With DFT-LDA, we obtain for trigonal K2TiN2 (space group P-3m1) a cell volume of 85.36 Å³, a number of formula units Z of 1 and a volume per atom of 17.07 Å³.
With r2SCAN meta-GGA, we obtain for orthorhombic HfAsTe (space group Immm) a unit cell volume (12 atoms) of 270.0 Å³.